Li5TaO5 (space group C2/m), interstitial Li, in the growth that favours it most | r²SCAN with HSE06 band edges (remark: further charges may be stable) | formation energy for E_F in the middle of the band gap: 0.07 eV
BaMg₂Bi₂ (space group P3̄m1), missing Bi atom (VBi), in the growth regime where the defect forms most readily | r²SCAN+rVV10 with HSE06 band edges (remark: further charges may be stable) | formation energy for E_F in the middle of the band gap: 1.64 eV
HfSnO₄ (space group Cmmm), O-site F (FO), Wyck. 4h, x/a = 0.2, y/b = 0, z/c = 0.5, allowed chemical potentials that minimize the defect's E_f | r²SCAN with HSE06 band edges (remark: further charges may be stable) | formation energy for E_F in the middle of the band gap: -0.51 eV
Cu₃PSe₂S₂ (space group Pmn2₁), missing Se atom (VSe), under growth conditions most conducive to the defect, on the 2a site at (0, 0.14, 0.61) | r²SCAN with HSE06 band edges (remark: further charges may be stable) | formation energy for E_F in the middle of the band gap: 0.92 eV